DFT results

We ran r²SCAN on the (0001) surface plane of nickel germanide (P63/mmc, hexagonal) (terminated by a half-occupied layer of Ge over Ni) and found that its out-of-plane displacement of outer germanium atoms (positive away from the slab centre) is -0.30 Å.

When the (311) surface plane of potassium cobalt fluoride (K3Co2F7) (C2, monoclinic) (terminated by KF over Co and 2 F) is calculated with r²SCAN+U, the out-of-plane displacement of outer potassium atoms (positive away from the slab centre) is -0.08 Å and the out-of-plane displacement of outer fluorine atoms (positive away from the slab centre) is -0.19 Å.

We ran r²SCAN on the (110) surface of C15 CaAl2 (Fd-3m) (ending in half a plane of Al over CaAl) and found that its out-of-plane displacement of outer aluminum atoms (positive away from the slab centre) is -0.21 Å.

We ran r²SCAN on the (101) surface plane of NiZn4 intermetallic (I4/m, tetragonal) (terminated by Zn over Zn and Ni) and found that its out-of-plane displacement of outer zinc atoms (positive away from the slab centre) is -0.16 Å.

When the (10-10) surface of Rh2Al5 (P63/mmc) (ending in half a plane of Al over Al) is calculated with r²SCAN, the out-of-plane displacement of outer aluminum atoms (positive away from the slab centre) is -0.06 Å.

We ran r²SCAN+rVV10 on the (10-14) surface of hexagonal GeSb2Te4 (R-3m) (ending in half a plane of Ge over Te) and found that its out-of-plane displacement of outer germanium atoms (positive away from the slab centre) is -0.27 Å.

We ran r²SCAN on the (11-1) surface plane of monoclinic scandium oxyfluoride (P21/c, monoclinic) (terminated by F over O) and found that its out-of-plane displacement of outer fluorine atoms (positive away from the slab centre) is -0.10 Å.

When the (10-14) surface plane of molysite (iron(III) chloride) (R-3, rhombohedral) (terminated by FeCl2 over Cl) is calculated with r²SCAN+U+rVV10, the out-of-plane displacement of outer iron atoms (positive away from the slab centre) is -0.29 Å.

We ran r²SCAN on the (211) surface plane of niobium metal (Im-3m, cubic) (terminated by Nb over Nb) and found that its out-of-plane displacement of outer niobium atoms (positive away from the slab centre) is -0.21 Å.

We ran r²SCAN on the (100) surface plane of dysprosium nickel antimonide (DyNiSb2) (P4/nmm, tetragonal) (terminated by DyNiSb2 over DyNiSb2) and found that its out-of-plane displacement of outer dysprosium atoms (positive away from the slab centre) is -0.22 Å and its out-of-plane displacement of outer nickel atoms (positive away from the slab centre) is -0.33 Å.

We ran r²SCAN on the (10-10) surface plane of U2N2Se (P-3m1, trigonal) (terminated by a half-occupied layer of UN over a half-occupied layer of UN and Se) and found that its out-of-plane displacement of outer uranium atoms (positive away from the slab centre) is -0.18 Å and its out-of-plane displacement of outer nitrogen atoms (positive away from the slab centre) is -0.16 Å.

We ran r²SCAN on the (100) surface plane of SrMgPdSn2 intermetallic (P4/nmm, tetragonal) (terminated by SrMgPdSn2 over SrMgPdSn2) and found that its out-of-plane displacement of outer strontium atoms (positive away from the slab centre) is -0.21 Å, its out-of-plane displacement of outer magnesium atoms (positive away from the slab centre) is 0.02 Å, its out-of-plane displacement of outer palladium atoms (positive away from the slab centre) is -0.19 Å and its out-of-plane displacement of outer tin atoms (positive away from the slab centre) is 0.08 Å.

When the (001) surface plane of Tm2OS2 (P21/c, monoclinic) (terminated by S over S and O) is calculated with r²SCAN, the out-of-plane displacement of outer sulfur atoms (positive away from the slab centre) is -0.01 Å.

When the (211) surface plane of cubic perovskite lanthanum chromium oxide (terminated by a half-occupied layer of O over LaCrO) is calculated with r²SCAN+U, the out-of-plane displacement of outer oxygen atoms (positive away from the slab centre) is 0.30 Å.

When the (100) surface of Y11Ni4In9 (Cmmm) (ending in 2 In (out of Ni2In2) over half a plane of Y, Y, 2 Ni (out of Ni2In2) and 2 In) is calculated with r²SCAN, the out-of-plane displacement of outer indium atoms (positive away from the slab centre) is -0.19 Å.

When the (0001) surface plane of Sr3MnSi2O8 (P-3m1, trigonal) (terminated by O over a half-occupied layer of Sr and Si) is calculated with r²SCAN+U, the out-of-plane displacement of outer oxygen atoms (positive away from the slab centre) is -0.11 Å.